monoclinic SrZn<sub>2</sub>F<sub>6</sub> (space group C2/m, monoclinic) by r2SCAN+D4 => volume of the unit cell 261.3 Å³, number of atoms in the cell 18
rhombohedral Ca<sub>4</sub>SeTe<sub>3</sub> (space group R3m, rhombohedral) by r2SCAN => volume of the unit cell (hexagonal axes) 1005 Å³, number of formula units Z 3, volume per atom 41.88 Å³
orthorhombic Si<sub>2</sub>CN<sub>4</sub> (space group Aea2, orthorhombic) by MACE-MPA-0 (machine-learned potential) => volume of the unit cell 381.8 Å³, number of atoms in the cell 28
hexagonal TaCoIr (space group P6<sub>3</sub>/mmc, hexagonal) by HSE06 => volume of the unit cell (Z = 2) 81.80 Å³
tetragonal WSeO<sub>6</sub> (space group P4/mmm, tetragonal) by PBE => volume of the unit cell 108.2 Å³, number of atoms in the cell 8, volume per atom 13.53 Å³
tetragonal Ni<sub>4</sub>BSi (space group P4/mmm, tetragonal) by LDA => volume of the unit cell (Z = 1) 62.29 Å³, volume per atom 10.38 Å³
RbTa2O5 (space group Cmmm) by r2SCAN => volume of the unit cell 203.7 Å³, number of atoms in the cell 16
HgB2C8N8 (space group P-3m1) by r2SCAN+D3(BJ) => volume of the unit cell 310.2 Å³, number of formula units Z 1, volume per atom 16.33 Å³
hexagonal PdAl<sub>2</sub> (space group P-62m, hexagonal) by LDA => volume of the unit cell (9 atoms) 131.6 Å³
triclinic Ge<sub>5</sub>As<sub>4</sub>P<sub>25</sub> (space group P-1, triclinic) by r2SCAN+rVV10 => volume of the unit cell (68 atoms) 1459 Å³, volume per atom 21.45 Å³
monoclinic Tl(H<sub>2</sub>)(SeH) (space group P2<sub>1</sub>/c, monoclinic) by r2SCAN+rVV10 => volume of the unit cell 362.8 Å³, number of formula units Z 4
triclinic C<sub>6</sub>H<sub>13</sub>NO<sub>2</sub> (space group P1, triclinic) by r2SCAN+rVV10 => volume of the unit cell 335.3 Å³, number of atoms in the cell 44
trigonal In<sub>2</sub>AlAs<sub>3</sub> (space group P3m1, trigonal) by PET-OMAD-S (machine-learned potential) => volume of the unit cell (6 atoms) 158.3 Å³
trigonal La<sub>2</sub>STeH<sub>2</sub> (space group P-3m1, trigonal) by PBEsol => volume of the unit cell (6 atoms) 117.0 Å³, volume per atom 19.51 Å³
cubic BaLaAlSnO<sub>6</sub> (space group F-43m, cubic) by HSE06 => volume of the unit cell 494.4 Å³, number of atoms in the cell 40
cubic TiV<sub>3</sub>Co<sub>8</sub>Sn<sub>4</sub> (space group Pm-3m, cubic) by PBEsol => volume of the unit cell (16 atoms) 210.9 Å³, volume per atom 13.18 Å³
Pd3Cu2Zn4 (space group C2/m) by r2SCAN => volume of the unit cell (18 atoms) 243.4 Å³, volume per atom 13.52 Å³
orthorhombic SrN<sub>6</sub> (space group Fddd, orthorhombic) by PBEsol => volume of the unit cell (Z = 8) 820.8 Å³
cubic Zr<sub>3</sub>MnO (space group Pm-3m, cubic) by r2SCAN+rVV10 => volume of the unit cell (5 atoms) 87.27 Å³, volume per atom 17.45 Å³
MgNiGe2 (space group Pbam) by r2SCAN => volume of the unit cell (48 atoms) 745.0 Å³, volume per atom 15.52 Å³
CaAu2In (space group Fm-3m) by PBE => volume of the unit cell (16 atoms) 352.3 Å³
orthorhombic MoIrSi (space group Pnma, orthorhombic) by r2SCAN => volume of the unit cell 170.0 Å³, number of formula units Z 4, volume per atom 14.17 Å³
tetragonal CdTaNi<sub>2</sub> (space group P4/mmm, tetragonal) by AM05 => volume of the unit cell (Z = 1) 58.44 Å³, volume per atom 14.61 Å³
orthorhombic ScZnGaAl (space group Pmmm, orthorhombic) by MACE-MPA-0 (machine-learned potential) => volume of the unit cell (Z = 1) 67.47 Å³, volume per atom 16.87 Å³
trigonal TiZrSSe<sub>3</sub> (space group P3m1, trigonal) by LDA => volume of the unit cell (6 atoms) 128.0 Å³
tetragonal ScIn<sub>2</sub>Al (space group P4/mmm, tetragonal) by optB88-vdW => volume of the unit cell (4 atoms) 85.78 Å³, volume per atom 21.45 Å³
orthorhombic La<sub>3</sub>Bi<sub>2</sub>Te (space group Immm, orthorhombic) by r2SCAN => volume of the unit cell (12 atoms) 432.4 Å³
tetragonal PtCdSb<sub>3</sub> (space group I4mm, tetragonal) by rVV10 => volume of the unit cell 260.2 Å³, number of atoms in the cell 10, volume per atom 26.02 Å³
As1 Bi1 Br4 Sb2 Sr8 (space group Pm) by MACE-MPA-0 (machine-learned potential) => volume of the unit cell (16 atoms) 597.1 Å³
trigonal CaLaPt<sub>2</sub>Zn<sub>2</sub> (space group P-3m1, trigonal) by r2SCAN => volume of the unit cell 128.8 Å³, number of atoms in the cell 6, volume per atom 21.47 Å³
cubic Al<sub>3</sub>InSb<sub>4</sub> (space group P-43m, cubic) by PBE => volume of the unit cell 253.2 Å³, number of formula units Z 1, volume per atom 31.66 Å³
rhombohedral MgAlInPbO<sub>6</sub> (space group R3, rhombohedral) by PBEsol => volume of the unit cell (hexagonal axes) 341.6 Å³, number of atoms in the cell 30